Calculated properties

r2SCAN+SOC run on Ba2PtAu (Amm2, orthorhombic) finished: volume of the conventional unit cell = 251.2 Å³, number of formula units Z = 2, volume per atom = 31.40 Å³
PBEsol run on Hg2Zn2SeSTe2 (P3m1, trigonal) finished: unit-cell volume = 219.6 Å³, number of atoms in the cell = 8
HISS run on Cu4Si (I4/m, tetragonal) finished: cell volume = 118.8 Å³, number of atoms in the cell = 10
r2SCAN+rVV10 run on C10H8AgN3O2 (P2/c) finished: volume of the unit cell = 470.4 Å³, number of formula units Z = 2, volume per atom = 9.800 Å³
PBEsol run on RbLaOSe (Pmm2, orthorhombic) finished: conventional cell volume (Z = 1) = 124.7 Å³, volume per atom = 31.17 Å³
PBEsol run on ScCoCuAl5 (I4mm) finished: conventional cell volume (Z = 2) = 233.1 Å³, volume per atom = 14.57 Å³
PBE run on Ni6AlSn6 (P6/mmm, hexagonal) finished: conventional cell volume = 217.0 Å³, number of atoms in the cell = 13
PBE run on Dy4Mn5Co3 (P6_3/mmc, hexagonal) finished: unit cell volume (Z = 2) = 377.3 Å³
r2SCAN run on CrAl (Pm-3m, cubic) (remark: not the ground state) finished: volume of the unit cell (2 atoms) = 27.86 Å³
r2SCAN+rVV10 run on CaSn2O3 (Pnma, orthorhombic) finished: unit cell volume (24 atoms) = 429.8 Å³
r2SCAN+SOC run on Ge3As4 (Fd-3m, cubic) finished: volume of the unit cell (56 atoms) = 1246 Å³
r2SCAN+rVV10 run on GeIrTe4 (C2/m, monoclinic) finished: cell volume = 309.8 Å³, number of atoms in the cell = 12
r2SCAN+rVV10 run on Tl2HgGeTe4 (I-42m, tetragonal) finished: cell volume V (Z = 2) = 505.0 Å³
HSE06 run on Ga2AlBSb4 (P3m1, trigonal) finished: unit cell volume (8 atoms) = 209.4 Å³, volume per atom = 26.17 Å³
r2SCAN run on Mn (Pm-3n, cubic) finished: unit cell volume (8 atoms) = 83.93 Å³
r2SCAN run on Sn2CAs4 (Aea2, orthorhombic) finished: unit cell volume (28 atoms) = 805.8 Å³